Calculated properties

According to DFT-r2SCAN, Bi2 Ti8 V1 [C2/m] has an energy above hull of 78 meV/atom, a cohesive energy of 4.31 eV/atom, a states at Fermi level of 0.62 per eV per atom, an unenhanced Sommerfeld coefficient of 16.1 mJ/(mol K²), a density of 7.00 g/cm³ and a formation energy with spin-orbit coupling of -0.038 eV/atom.
At the r2SCAN+rVV10 level, LaYAsS [R3m] shows an energy above hull of 27 meV/atom, a cohesive energy of 5.81 eV/atom, a states at Fermi level of 0.33 per eV per atom, an unenhanced Sommerfeld coefficient of 3.12 mJ/(mol K²) and a density of 5.57 g/cm³.
According to DFT-r2SCAN, Sc4HfRu [P4/mmm] has an energy above hull of 79 meV/atom, a cohesive energy of 5.00 eV/atom, a states at Fermi level of 0.91 per eV per atom, an unenhanced Sommerfeld coefficient of 12.84 mJ/(mol K²), a density of 5.80 g/cm³ and a formation energy with spin-orbit coupling of -0.211 eV/atom.
At the DFT-r2SCAN level, Cr2 Ir3 Rh3 [Pm] shows an energy above hull of 33 meV/atom, a cohesive energy of 5.75 eV/atom, a states at Fermi level of 0.90 per eV per atom, an unenhanced Sommerfeld coefficient of 16.96 mJ/(mol K²), a density of 15.1 g/cm³ and a formation energy with spin-orbit coupling of -0.173 eV/atom.
According to DFT-r2SCAN, Ca1 In6 Mg1 [P-6m2] has an energy above hull of 62 meV/atom, a cohesive energy of 2.48 eV/atom, a states at Fermi level of 0.45 per eV per atom, an unenhanced Sommerfeld coefficient of 8.56 mJ/(mol K²) and a density of 6.20 g/cm³.
According to DFT-r2SCAN, Y2Co2Zn [C2/c] has an energy above hull of 86 meV/atom, a cohesive energy of 3.98 eV/atom, a states at Fermi level of 0.48 per eV per atom, an unenhanced Sommerfeld coefficient of 5.65 mJ/(mol K²) and a density of 6.44 g/cm³.
At the DFT-r2SCAN level, Al1 Ga2 V6 [P-1] shows an energy above hull of 79 meV/atom, a cohesive energy of 4.35 eV/atom, a states at Fermi level of 0.75 per eV per atom, an unenhanced Sommerfeld coefficient of 15.84 mJ/(mol K²) and a density of 6.37 g/cm³.
At the DFT-r2SCAN level, Cd2 Gd1 Yb1 [Fm-3m] shows an energy above hull of 5 meV/atom, a cohesive energy of 2.43 eV/atom, a states at Fermi level of 0.80 per eV per atom, an unenhanced Sommerfeld coefficient of 7.56 mJ/(mol K²), a density of 8.71 g/cm³ and a formation energy with spin-orbit coupling of -0.385 eV/atom.
At the DFT-r2SCAN level, Ge3 Ir4 La4 [C2/c] shows an energy above hull of 0.0 meV/atom, a cohesive energy of 6.01 eV/atom, a states at Fermi level of 0.31 per eV per atom, an unenhanced Sommerfeld coefficient of 8.0 mJ/(mol K²), a density of 10.71 g/cm³ and a formation energy with spin-orbit coupling of -0.912 eV/atom.
According to DFT-r2SCAN, perovskite CaRhO<sub>3</sub> has an energy above hull of 25 meV/atom, a cohesive energy of 5.10 eV/atom, a states at Fermi level of 0.35 per eV per atom, an unenhanced Sommerfeld coefficient of 4.10 mJ/(mol K²) and a density of 5.63 g/cm³.
According to r2SCAN+rVV10, Bi1 La2 Te1 [I4<sub>1</sub>/amd] has an energy above hull of 0.0 meV/atom, a cohesive energy of 4.98 eV/atom, a states at Fermi level of 0.47 per eV per atom, an unenhanced Sommerfeld coefficient of 4.44 mJ/(mol K²), a density of 7.28 g/cm³ and a formation energy with spin-orbit coupling of -1.587 eV/atom.
According to DFT-r2SCAN, Au1 Ba2 Pd2 [C2/m] has an energy above hull of 67 meV/atom, a cohesive energy of 3.78 eV/atom, a states at Fermi level of 0.29 per eV per atom, an unenhanced Sommerfeld coefficient of 3.45 mJ/(mol K²), a density of 7.85 g/cm³ and a formation energy with spin-orbit coupling of -0.633 eV/atom.
At the r2SCAN+rVV10 level, Am1 O4 Rb4 [C2/m] shows an energy above hull of 17 meV/atom, a cohesive energy of 3.82 eV/atom, a states at Fermi level of 0.33 per eV per atom, an unenhanced Sommerfeld coefficient of 7.11 mJ/(mol K²), a density of 4.28 g/cm³ and a formation energy with spin-orbit coupling of -1.947 eV/atom.
According to DFT-r2SCAN, Al7 Mg1 [Fm-3m] has an energy above hull of 20 meV/atom, a cohesive energy of 3.34 eV/atom, a states at Fermi level of 0.30 per eV per atom, an unenhanced Sommerfeld coefficient of 5.68 mJ/(mol K²) and a density of 2.67 g/cm³.
At the DFT-r2SCAN level, Nb1 Ni15 Sn4 [P4/mmm] shows an energy above hull of 0.0 meV/atom, a cohesive energy of 4.63 eV/atom, a states at Fermi level of 0.20 per eV per atom, an unenhanced Sommerfeld coefficient of 9.6 mJ/(mol K²), a density of 9.67 g/cm³ and a formation energy with spin-orbit coupling of -0.165 eV/atom.
At the DFT-r2SCAN level, SrPt2AlSn [P4/nmm] shows an energy above hull of 77 meV/atom, a cohesive energy of 4.93 eV/atom, a states at Fermi level of 0.57 per eV per atom, an unenhanced Sommerfeld coefficient of 6.75 mJ/(mol K²), a density of 9.65 g/cm³ and a formation energy with spin-orbit coupling of -0.903 eV/atom.
According to DFT-r2SCAN, Ba3Au4Zn2 [C2/m] has an energy above hull of 0.0 meV/atom, a cohesive energy of 3.20 eV/atom, a states at Fermi level of 0.68 per eV per atom, an unenhanced Sommerfeld coefficient of 14.49 mJ/(mol K²), a density of 8.75 g/cm³ and a formation energy with spin-orbit coupling of -0.674 eV/atom.
According to DFT-r2SCAN, B4 Cr1 Nb1 [Immm] has an energy above hull of 48 meV/atom, a cohesive energy of 6.30 eV/atom, a states at Fermi level of 0.27 per eV per atom, an unenhanced Sommerfeld coefficient of 3.78 mJ/(mol K²) and a density of 5.97 g/cm³.
At the DFT-r2SCAN level, Mn1 Nb1 P1 [P2<sub>1</sub>/m] shows an energy above hull of 19 meV/atom, a cohesive energy of 5.19 eV/atom, a states at Fermi level of 0.45 per eV per atom, an unenhanced Sommerfeld coefficient of 3.21 mJ/(mol K²) and a density of 7.33 g/cm³.
According to DFT-r2SCAN, Ca4Au5Ga3 [Cm] has an energy above hull of 1 meV/atom, a cohesive energy of 3.60 eV/atom, a states at Fermi level of 0.41 per eV per atom, an unenhanced Sommerfeld coefficient of 11.5 mJ/(mol K²), a density of 8.66 g/cm³ and a formation energy with spin-orbit coupling of -0.785 eV/atom.
According to DFT-r2SCAN, Sc6 Y2 Zr1 [P-62m] has an energy above hull of 80 meV/atom, a cohesive energy of 4.16 eV/atom, a states at Fermi level of 1.20 per eV per atom, an unenhanced Sommerfeld coefficient of 25.56 mJ/(mol K²) and a density of 3.78 g/cm³.
According to DFT-r2SCAN, ScMg2Ga [P4/mmm] has an energy above hull of 63 meV/atom, a cohesive energy of 2.87 eV/atom, a states at Fermi level of 0.46 per eV per atom, an unenhanced Sommerfeld coefficient of 4.36 mJ/(mol K²) and a density of 3.41 g/cm³.
At the DFT-r2SCAN level, Ca4 Mg3 [P6/mmm] shows an energy above hull of 58 meV/atom, a cohesive energy of 1.95 eV/atom, a states at Fermi level of 0.84 per eV per atom, an unenhanced Sommerfeld coefficient of 13.79 mJ/(mol K²) and a density of 1.65 g/cm³.
According to DFT-r2SCAN, Sr2Zn4Sn3Ge [P-4m2] has an energy above hull of 16 meV/atom, a cohesive energy of 2.70 eV/atom, a states at Fermi level of 0.26 per eV per atom, an unenhanced Sommerfeld coefficient of 6.0 mJ/(mol K²), a density of 6.15 g/cm³ and a formation energy with spin-orbit coupling of -0.390 eV/atom.
At the DFT-r2SCAN level, Ru1 Si3 V12 [Pmmm] shows an energy above hull of 11 meV/atom, a cohesive energy of 5.23 eV/atom, a states at Fermi level of 0.87 per eV per atom, an unenhanced Sommerfeld coefficient of 33.0 mJ/(mol K²) and a density of 6.40 g/cm³.
At the DFT-r2SCAN level, V5Rh6Zn [Immm] shows an energy above hull of 22 meV/atom, a cohesive energy of 5.23 eV/atom, a states at Fermi level of 0.53 per eV per atom, an unenhanced Sommerfeld coefficient of 15.0 mJ/(mol K²) and a density of 9.63 g/cm³.
At the r2SCAN+U level, Mn2 Nd5 O12 [C2/m] shows an energy above hull of 0.0 meV/atom, a states at Fermi level of 0.37 per eV per atom, an unenhanced Sommerfeld coefficient of 16.7 mJ/(mol K²), a density of 6.34 g/cm³ and a net moment without 4f moments of 5 μB per formula unit.
At the r2SCAN+rVV10 level, K1 Sb5 V3 [P6/mmm] shows an energy above hull of 25 meV/atom, a cohesive energy of 3.60 eV/atom, a states at Fermi level of 0.32 per eV per atom, an unenhanced Sommerfeld coefficient of 6.84 mJ/(mol K²), a density of 5.73 g/cm³ and a formation energy with spin-orbit coupling of -0.299 eV/atom.
At the r2SCAN+rVV10 level, Ca4 Ge1 I5 [C2/m] shows an energy above hull of 70 meV/atom, a cohesive energy of 3.53 eV/atom, a states at Fermi level of 0.49 per eV per atom, an unenhanced Sommerfeld coefficient of 11.6 mJ/(mol K²), a density of 3.98 g/cm³ and a formation energy with spin-orbit coupling of -1.503 eV/atom.
According to DFT-r2SCAN, Pd14 Sn1 Ti1 [P4/mmm] has an energy above hull of 35 meV/atom, a cohesive energy of 4.38 eV/atom, a states at Fermi level of 0.87 per eV per atom, an unenhanced Sommerfeld coefficient of 32.8 mJ/(mol K²), a density of 11.34 g/cm³ and a formation energy with spin-orbit coupling of -0.299 eV/atom.
At the DFT-r2SCAN level, As1 N1 O1 U2 [P3m1] shows an energy above hull of 7 meV/atom, a cohesive energy of 6.41 eV/atom, a states at Fermi level of 0.35 per eV per atom, an unenhanced Sommerfeld coefficient of 4.10 mJ/(mol K²), a density of 10.85 g/cm³ and a formation energy with spin-orbit coupling of -2.155 eV/atom.
According to DFT-r2SCAN, Hf3NiSi3 [C2/m] has an energy above hull of 0.0 meV/atom, a cohesive energy of 6.28 eV/atom, a states at Fermi level of 0.37 per eV per atom, an unenhanced Sommerfeld coefficient of 6.09 mJ/(mol K²), a density of 10.13 g/cm³ and a formation energy with spin-orbit coupling of -0.890 eV/atom.